Simulation summary

rev-vdW-DF2 run on SrCu2O3 (space group Pmmm) finished: total magnetic moment per atom = 0.00 Bohr magnetons per atom
HSE run on hexagonal lithium zinc antimonide finished: calculated smallest direct band-gap energy Eg,dir = 1.07 eV
MACE-MPA-0 (machine-learned potential) run on BaLi5 (space group P6/mmm) finished: incompressibility = 12 GPa
GGA-PBE run on YPt₂Si (space group Cmcm, no. 63) finished: cell volume per atom = 18.8 Å3/atom
revTPSS run on Li2TaSbO6 (space group R-3) finished: electron band mass = 0.64 m0
r2SCAN+U run on KTi(SO₄)₂·H₂O (space group P2₁/m, no. 11) finished: formation energy per atom = -1.92 eV atom⁻¹
r2SCAN+U run on Cu₂NiO₃ (space group C2/m, no. 12) finished: theoretical density = 6.64 g cm⁻³
PET-OMat-S (machine-learned potential) run on Mg₃FeTe₄ (space group P-4m2, no. 115) finished: formation energy per atom = -0.56 eV atom⁻¹
DFT-LDA run on PtRuAgAl (space group I-4m2, no. 119), on the lattice of TiRuAgAl (remark: doubtful) finished: maximum site-projected spin moment = 0.000 μ_B
r²SCAN run on BaBe2(BO3)2 (space group Fddd) finished: r2SCAN electronic dielectric constant = 2.82
r²SCAN run on (110) NiPtGe surface (space group P4/nmm, no. 129), no spin finished: surface energy σ = 1.42 J/m2
r²SCAN run on LaPd3Si2 (space group Imma) finished: theoretical density = 8.17 g cm⁻³, energy above the lowest-energy combination of other phases = 74 meV per atom, cohesive energy = 5.09 eV atom⁻¹, electronic DOS g(EF) = 0.48 per eV per atom